formula	space group	system	method	remark	result
MnCu4Sn	F-43m	-	r²SCAN	metallic, and in good metals electrons carry most of the heat	electronic thermal conductivity by Wiedemann Franz at 300 K (PBEsol) 41 W/(m K); bulk over shear modulus 2.00; longitudinal sound speed 4.96 km/s; transverse sound speed 2.71 km/s; mean sound speed 3.03 km/s; Debye temperature 375 K; minimum lattice thermal conductivity 1.0 W/(m K)
neodymium rhodium silicide (Nd<sub>2</sub>RhSi<sub>3</sub>)	P6/mmm, No. 191	-	r²SCAN	metallic, and in good metals electrons carry most of the heat	electronic thermal conductivity by Wiedemann Franz at 300 K 16 W/(m K); bulk over shear modulus 1.60; longitudinal sound speed 5.50 km/s; transverse sound speed 3.21 km/s; mean sound speed 3.56 km/s; Debye temperature 386 K; minimum lattice thermal conductivity 0.88 W/(m K)
Ti3P-type Ta<sub>3</sub>Si	-	for T = 300 K	r²SCAN	metallic, and in good metals electrons carry most of the heat; the lattice part leaves out scattering by electrons, so may be too high	electronic thermal conductivity by Wiedemann Franz at 300 K (PBEsol) 5.5 W/(m K); lattice thermal conductivity 12 W/(m K); isotopically pure lattice thermal conductivity 12 W/(m K); lattice thermal conductivity in 100 nm grains 6.6 W/(m K); lattice thermal diffusivity 5.2 mm²/s; isochoric heat capacity 2.25 MJ/(m³ K); heat capacity weighted anharmonic linewidth percent of frequency 0.18
rhodium antimonide (Rh<sub>2</sub>Sb)	Pnma, No. 62	-	r²SCAN	metallic, and in good metals electrons carry most of the heat	electronic thermal conductivity by Wiedemann Franz at 300 K 11 W/(m K); bulk over shear modulus 3.34; longitudinal sound speed 4.76 km/s; transverse sound speed 2.20 km/s; mean sound speed 2.48 km/s; Debye temperature 292 K; minimum lattice thermal conductivity 0.80 W/(m K)
yttrium platinum aluminum germanide (Y<sub>3</sub>PtAl<sub>3</sub>Ge<sub>2</sub>)	P-62m, No. 189	-	r²SCAN	metallic, and in good metals electrons carry most of the heat	electronic thermal conductivity by Wiedemann Franz at 300 K 9.5 W/(m K); bulk over shear modulus 1.70; longitudinal sound speed 5.21 km/s; transverse sound speed 2.99 km/s; mean sound speed 3.32 km/s; Debye temperature 365 K; minimum lattice thermal conductivity 0.85 W/(m K)
Ba-Cu-Al compound BaCu<sub>2</sub>Al<sub>3</sub>	Cmcm, No. 63	-	r²SCAN	metallic, and in good metals electrons carry most of the heat	electronic thermal conductivity by Wiedemann Franz at 300 K 35 W/(m K); bulk over shear modulus 1.38; longitudinal sound speed 5.41 km/s; transverse sound speed 3.29 km/s; mean sound speed 3.63 km/s; Debye temperature 405 K; minimum lattice thermal conductivity 0.93 W/(m K)
CaCoRuSi2	I-4m2	-	r²SCAN	metallic, and in good metals electrons carry most of the heat	electronic thermal conductivity by Wiedemann Franz at 300 K 30 W/(m K); bulk over shear modulus 1.60; longitudinal sound speed 6.45 km/s; transverse sound speed 3.77 km/s; mean sound speed 4.18 km/s; Debye temperature 495 K; minimum lattice thermal conductivity 1.2 W/(m K)
calcium aluminum germanide (Ca<sub>3</sub>Al<sub>2</sub>Ge<sub>2</sub>)	Immm, No. 71	-	r²SCAN	metallic, and in good metals electrons carry most of the heat	electronic thermal conductivity by Wiedemann Franz at 300 K 15 W/(m K); bulk over shear modulus 1.35; longitudinal sound speed 5.75 km/s; transverse sound speed 3.51 km/s; mean sound speed 3.87 km/s; Debye temperature 396 K; minimum lattice thermal conductivity 0.84 W/(m K)